DFT results

PET-MAD-S 1.6 (machine-learned potential) run on GeSnSTe (space group R3m) finished: unit cell volume (hexagonal axes, 12 atoms) = 328.4 Å³
PBEsol run on InGaAlP₃ (space group P6₃mc) finished: conventional cell volume = 263.0 Å³, number of atoms in the cell = 12
r2SCAN run on Mn₅P₃N₈ (space group P1) finished: volume of the conventional unit cell = 173.1 Å³, number of atoms in the cell = 16, volume per atom = 10.82 Å³
r2SCAN run on RuO2 (space group Pa-3) finished: unit cell volume = 113.2 Å³, number of atoms in the cell = 12
r2SCAN run on Y₄Fe₃C₅ (space group C2/m) finished: cell volume V = 364.6 Å³, number of atoms in the cell = 24
r2SCAN run on Hg₃ZnS₄ (space group P4̄3m) finished: volume of the conventional unit cell = 193.9 Å³, number of formula units Z = 1
HSE06 run on NaBeH₃ (space group R3̄c) finished: conventional cell volume (hexagonal axes, 30 atoms) = 356.7 Å³
SG4 run on Zr₆ZnSn (space group Pm3̄) finished: unit cell volume = 167.3 Å³, number of atoms in the cell = 8, volume per atom = 20.92 Å³
PBE run on NaGa₄ (space group I4/mmm) finished: cell volume V (10 atoms) = 209.3 Å³
r2SCAN run on BaPd2In9 (space group P6/mmm) finished: unit-cell volume (12 atoms) = 307.6 Å³
r2SCAN+U run on SnMo(PO₄)₂ (space group C2/m) finished: unit cell volume (24 atoms) = 319.0 Å³
SevenNet-l3i5 (machine-learned potential) run on SnPb3STe3 (space group P3m1) finished: unit cell volume = 330.1 Å³, number of atoms in the cell = 8
r2SCAN run on Fe₃NiSi₄ (space group R3) finished: volume of the conventional unit cell (hexagonal axes) = 259.4 Å³, number of formula units Z = 3
r2SCAN+D4 run on Bi₆MoO₉Cl₆ (space group C2/m) finished: conventional cell volume = 1579 Å³, number of formula units Z = 4, volume per atom = 17.94 Å³
PBEsol run on CuGaSiSe₄ (space group I4̄) finished: unit cell volume = 315.9 Å³, number of atoms in the cell = 14, volume per atom = 22.56 Å³
SevenNet-0 (machine-learned potential) run on AgSn2Se3 (space group Immm) finished: conventional cell volume (12 atoms) = 301.4 Å³